Q: What does r2SCAN meta-GGA give for strontium calcium nickel germanide (SrCaNi4Ge2) in P-6m2?
A: The C11 is 204 GPa, the C12 is 80.5 GPa, the C13 is 24.7 GPa, the C33 is 116 GPa and the C44 is 17.4 GPa.

Task: estimate the r2SCAN meta-GGA result for barium lanthanum copper oxide (BaLa4Cu5O12) in P4/m.
Answer: C16 -13.0 GPa

Q: What does r2SCAN meta-GGA give for zinc tin fluoride (ZnSnF4) in P-1?
A: The C44 is 29.0 GPa, the C55 is 35.2 GPa, the C66 is 31.0 GPa, the C14 is -4.2 GPa, the C15 is 9.4 GPa and the C16 is -4.7 GPa.

Q: What does r2SCAN+U give for monoclinic double perovskite CrSr2SbO6 in C2/m?
A: The C44 is 36.5 GPa, the C55 is 106 GPa, the C66 is 44.7 GPa, the C15 is 1.0 GPa, the C25 is -10.5 GPa and the C35 is -4.1 GPa.

Q: What does r2SCAN+rVV10 give for rubidium copper gold sulfide (Rb2CuAuS2) in C2/m?
A: The C11 is 49.5 GPa, the C12 is 14.0 GPa, the C13 is 18.8 GPa, the C22 is 20.8 GPa, the C23 is 8.2 GPa and the C33 is 58.5 GPa.

Task: estimate the r2SCAN+rVV10 result for C20H28S4 in P-1.
Answer: C45 -0.1 GPa, C46 0.6 GPa and C56 -1.2 GPa

Task: estimate the r2SCAN meta-GGA result for Sc6RhAu5 intermetallic in Cmmm.
Answer: C44 40.4 GPa and C55 47.3 GPa

Q: What does r2SCAN+U give for barium lanthanum molybdenum oxide (Ba2LaMoO6) in C2/m?
A: The C44 is 29.0 GPa, the C55 is 67.0 GPa, the C66 is 28.1 GPa, the C15 is 15.8 GPa, the C25 is -18.7 GPa and the C35 is -16.7 GPa.

Task: estimate the r2SCAN meta-GGA result for Ti3CuAl2C in Fd-3m.
Answer: C11 303 GPa, C12 84.8 GPa and C44 128 GPa

Task: estimate the r2SCAN meta-GGA result for PdAuTeO6 in C2/c.
Answer: C11 263 GPa, C12 131 GPa, C13 85.4 GPa, C22 226 GPa, C23 68.9 GPa and C33 128 GPa

Task: estimate the r2SCAN meta-GGA result for calcium tantalum nitride (CaTaN2) in R-3m.
Answer: C11 438 GPa, C12 100 GPa, C13 111 GPa, C33 411 GPa, C44 154 GPa and C14 23.5 GPa

Task: estimate the r2SCAN meta-GGA result for brenkite (Ca2CO3F2).
Answer: C44 45.5 GPa, C55 49.6 GPa and C66 35.4 GPa

Q: What does r2SCAN meta-GGA give for Sc4Ir2In5 in P2/m?
A: The C44 is 48.8 GPa, the C55 is 35.0 GPa, the C66 is 47.5 GPa, the C15 is -16.8 GPa, the C25 is 5.7 GPa and the C35 is 2.7 GPa.

Task: estimate the r2SCAN+rVV10 result for C14H13NO2 in P-1.
Answer: C24 4.5 GPa, C25 -0.1 GPa, C26 0.5 GPa, C34 2.6 GPa, C35 -1.9 GPa and C36 -1.9 GPa

Task: estimate the r2SCAN+rVV10 result for C10H11NO4S in P-1.
Answer: C24 -2.5 GPa, C25 2.9 GPa, C26 2.3 GPa, C34 1.2 GPa, C35 -0.9 GPa and C36 -1.4 GPa

Task: estimate the r2SCAN+rVV10 result for cobalt palladium telluride (Co2PdTe6) in P-31m.
Answer: C11 126 GPa, C12 62.2 GPa, C13 35.3 GPa, C33 58.1 GPa, C44 21.6 GPa and C15 10.8 GPa

Q: What does r2SCAN meta-GGA give for barium zinc oxide (BaZnO2) in P3121?
A: The C11 is 139 GPa, the C12 is 74.5 GPa, the C13 is 69.1 GPa, the C33 is 134 GPa, the C44 is 42.2 GPa and the C14 is -0.7 GPa.

Task: estimate the r2SCAN meta-GGA result for ZnSrOSe in Cmc21.
Answer: C11 111 GPa, C12 53.5 GPa, C13 22.9 GPa, C22 82.6 GPa, C23 34.3 GPa and C33 146 GPa

Q: What does r2SCAN meta-GGA give for TiCo6Al5 in Cmmm?
A: The C44 is 138 GPa, the C55 is 142 GPa and the C66 is 82.5 GPa.

Q: What does r2SCAN meta-GGA give for tantalum zinc silicide (Ta4ZnSi) in P4/mcc?
A: The C11 is 353 GPa, the C12 is 156 GPa, the C13 is 131 GPa, the C33 is 376 GPa, the C44 is 152 GPa and the C66 is 134 GPa.

Task: estimate the r2SCAN meta-GGA result for TaVRhPt in Pmmm.
Answer: C44 143 GPa, C55 185 GPa and C66 141 GPa

Task: estimate the r2SCAN meta-GGA result for Sc3Mg2Ag4 in P-3m1.
Answer: C11 117 GPa, C12 58.4 GPa, C13 39.5 GPa, C33 146 GPa, C44 22.4 GPa and C14 -12.4 GPa

Task: estimate the r2SCAN meta-GGA result for C14 Mg2Sr in P63/mmc.
Answer: C11 52.9 GPa, C12 17.1 GPa, C13 11.4 GPa, C33 59.1 GPa and C44 14.9 GPa

Task: estimate the r2SCAN meta-GGA result for La2Fe2In intermetallic in Immm.
Answer: C11 96.4 GPa, C12 52.3 GPa, C13 41.0 GPa, C22 94.0 GPa, C23 30.7 GPa and C33 79.1 GPa

Q: What does r2SCAN meta-GGA give for silver copper oxide (AgCu3O4) in P42/m?
A: The C16 is 2.0 GPa.

Task: estimate the r2SCAN meta-GGA result for La2Zn3In3 intermetallic in Pmmm.
Answer: C44 28.7 GPa, C55 46.5 GPa and C66 34.1 GPa

Task: estimate the r2SCAN+rVV10 result for C4H6O4 in P21/c.
Answer: C44 8.3 GPa, C55 45.5 GPa, C66 14.3 GPa, C15 -45.4 GPa, C25 3.2 GPa and C35 -32.5 GPa

Q: What does r2SCAN meta-GGA give for Nb2Te2Se in C2/m?
A: The C46 is -23.3 GPa.

Q: What does r2SCAN meta-GGA give for ordered Sr0.5Ca0.5Ga in Amm2?
A: The C44 is 25.0 GPa, the C55 is 20.3 GPa and the C66 is 30.8 GPa.

Task: estimate the r2SCAN meta-GGA result for iron arsenide (FeAs4) in C2/m.
Answer: C11 258 GPa, C12 43.9 GPa, C13 58.2 GPa, C22 198 GPa, C23 62.2 GPa and C33 207 GPa

Q: What does r2SCAN meta-GGA give for ZrTiCo11 intermetallic in Imm2?
A: The C11 is 320 GPa, the C12 is 143 GPa, the C13 is 128 GPa, the C22 is 320 GPa, the C23 is 111 GPa and the C33 is 321 GPa.

Q: What does r2SCAN meta-GGA give for rubidium zirconium molybdenum oxide (Rb8ZrMo6O24) in C2/m?
A: The C46 is 1.3 GPa.